Cs₂SeF₂Cl₄ in I4/mmm, No. 139 / HSE06 / unit cell volume 548.8 Å³ / number of atoms in the cell 18